Calculations on Cd2(SO4)(OH)2 in No. 15 with r2SCAN yield a cell volume per atom of 11.8 Å^3/atom.
Calculations on NiPdSn8 in C222 with r2SCAN yield a ΔE_f of -0.08 eV atom⁻¹.
With r2SCAN, we obtain for CaInGe in No. 156 (remark: doubtful) a basal-plane ρ_e-ph at 300 K of 72.08 μΩ-cm.
With r2SCAN, we obtain for Mn2P in No. 129 a mean Bader effective charge Q_B of Mn of 0.64 e and a mean Bader effective charge Q_B of P of -1.27 e.